{"compound": "Ba2 F4 O3 W1", "space_group": "Cc", "system": "conduction electrons", "method": "HSE06 + SOC", "maximum power factor per unit relaxation time (PF/τ) at 300 K [×10¹⁰ W/(m K² s)]": 16, "maximum power factor per unit relaxation time (PF/τ) at 600 K [×10¹⁰ W/(m K² s)]": 25, "maximum power factor per unit relaxation time (PF/τ) at 900 K [×10¹⁰ W/(m K² s)]": 32}
{"compound": "CsBe2(BO3)F2", "space_group": "R32", "system": "electrons", "method": "r²SCAN + SOC", "maximum power factor per unit relaxation time (PF/τ) at 300 K [×10¹⁰ W/(m K² s)]": 3.0, "maximum power factor per unit relaxation time (PF/τ) at 600 K [×10¹⁰ W/(m K² s)]": 8.3, "maximum power factor per unit relaxation time (PF/τ) at 900 K [×10¹⁰ W/(m K² s)]": 15}
{"compound": "Cr1 Na2 O4", "space_group": "Cmcm", "system": "hole carriers", "method": "HSE06 + SOC", "maximum power factor per unit relaxation time (PF/τ) at 300 K [×10¹⁰ W/(m K² s)]": 10, "maximum power factor per unit relaxation time (PF/τ) at 600 K [×10¹⁰ W/(m K² s)]": 20, "maximum power factor per unit relaxation time (PF/τ) at 900 K [×10¹⁰ W/(m K² s)]": 21}
{"compound": "SrZn2O3", "space_group": "Immm", "system": "holes", "method": "HSE06 + SOC", "maximum power factor per unit relaxation time (PF/τ) at 300 K [×10¹⁰ W/(m K² s)]": 21, "maximum power factor per unit relaxation time (PF/τ) at 600 K [×10¹⁰ W/(m K² s)]": 44, "maximum power factor per unit relaxation time (PF/τ) at 900 K [×10¹⁰ W/(m K² s)]": 65}
{"compound": "Ag1 Cd2 In1 Se4", "space_group": "I-42m", "system": "conduction electrons", "method": "HSE06 + SOC", "maximum power factor per unit relaxation time (PF/τ) at 300 K [×10¹⁰ W/(m K² s)]": 1.3, "maximum power factor per unit relaxation time (PF/τ) at 600 K [×10¹⁰ W/(m K² s)]": 3.5, "maximum power factor per unit relaxation time (PF/τ) at 900 K [×10¹⁰ W/(m K² s)]": 6.3}
{"compound": "B1 Cu1 S1 Se1", "space_group": "I2_12_12_1", "system": "conduction electrons", "method": "r²SCAN + SOC", "maximum power factor per unit relaxation time (PF/τ) at 300 K [×10¹⁰ W/(m K² s)]": 8.3, "maximum power factor per unit relaxation time (PF/τ) at 600 K [×10¹⁰ W/(m K² s)]": 23, "maximum power factor per unit relaxation time (PF/τ) at 900 K [×10¹⁰ W/(m K² s)]": 41}
{"compound": "Ag3 Nb1 S4", "space_group": "P-43m", "system": "conduction electrons", "method": "HSE06 + SOC", "maximum power factor per unit relaxation time (PF/τ) at 300 K [×10¹⁰ W/(m K² s)]": 14, "maximum power factor per unit relaxation time (PF/τ) at 600 K [×10¹⁰ W/(m K² s)]": 25, "maximum power factor per unit relaxation time (PF/τ) at 900 K [×10¹⁰ W/(m K² s)]": 27}
{"compound": "Cd2SnGeP4", "space_group": "I-4", "system": "holes", "method": "r²SCAN + SOC", "remark": "The undoped crystal's own electrons and holes change the coefficient by 10 μV/K or more up to 10¹⁸ per cm³ at 900 K, and the second set's often at heavier doping and lower temperature too. Those values hang on the gap, and on giving electrons and holes the same relaxation time. r2SCAN usually makes a gap too narrow. HSE06 gives these bands a gap of 1.44 eV", "maximum power factor per unit relaxation time (PF/τ) at 300 K [×10¹⁰ W/(m K² s)]": 13, "maximum power factor per unit relaxation time (PF/τ) at 600 K [×10¹⁰ W/(m K² s)]": 39, "maximum power factor per unit relaxation time (PF/τ) at 900 K [×10¹⁰ W/(m K² s)]": 66}
{"compound": "Sr2ZnTe2F2", "space_group": "P-4m2", "system": "electrons", "method": "r²SCAN + SOC", "maximum power factor per unit relaxation time (PF/τ) at 300 K [×10¹⁰ W/(m K² s)]": 15, "maximum power factor per unit relaxation time (PF/τ) at 600 K [×10¹⁰ W/(m K² s)]": 42, "maximum power factor per unit relaxation time (PF/τ) at 900 K [×10¹⁰ W/(m K² s)]": 66}
{"compound": "Bi2 Fe1 Pd1 Zr2", "space_group": "I-42d", "system": "conduction electrons", "method": "r²SCAN + SOC", "remark": "The undoped crystal's own electrons and holes change the coefficient by 10 μV/K or more up to 10¹⁸ per cm³ at 600 K and up to 10¹⁹ at 900 K, and the second set's often at heavier doping and lower temperature too. Those values hang on the gap, and on giving electrons and holes the same relaxation time. HSE06 gives these bands a gap of 1.00 eV", "highest power factor normalised by the relaxation time at 300 K with a Seebeck coefficient of magnitude no less than 100 microvolts per K [×10¹⁰ W/(m K² s)]": 7.3}
{"compound": "Ag1 P2 S6 Sc1", "space_group": "P-31c", "system": "conduction electrons", "method": "r²SCAN + SOC", "maximum power factor per unit relaxation time (PF/τ) at 300 K [×10¹⁰ W/(m K² s)]": 19, "maximum power factor per unit relaxation time (PF/τ) at 600 K [×10¹⁰ W/(m K² s)]": 25, "maximum power factor per unit relaxation time (PF/τ) at 900 K [×10¹⁰ W/(m K² s)]": 27}
{"compound": "As2 Cu1 Sb1", "space_group": "I-42d", "system": "conduction electrons", "method": "HSE06 + SOC", "maximum power factor per unit relaxation time (PF/τ) at 300 K [×10¹⁰ W/(m K² s)]": 13, "maximum power factor per unit relaxation time (PF/τ) at 600 K [×10¹⁰ W/(m K² s)]": 44, "maximum power factor per unit relaxation time (PF/τ) at 900 K [×10¹⁰ W/(m K² s)]": 80}